Compound; Symmetry; Theory; Result
MoTe₂Zr₆; #189; DFT (r2SCAN); "unscreened plasma energy of the conduction electrons 2.78 eV; smallest principal Drude plasma energy ħω_p 1.94 eV; lowest plasmon energy 17.91 eV; plasmonic FOM (−Re ε/Im ε) at 633 nm 0.01; total solar absorptance of an opaque surface 41 %; luminous transmittance T_lum for a 10 nm thin film 22 %"
IrLa₂NiZn₄; #38; DFT (r2SCAN); "unscreened plasma energy of the conduction electrons 3.85 eV; smallest principal Drude plasma energy ħω_p 2.85 eV; lowest plasmon energy 12.91 eV; total solar absorptance of an opaque surface 43 %; luminous transmittance T_lum for a 10 nm thin film 22 %; spectral width of the indefinite-permittivity range 0.00 eV"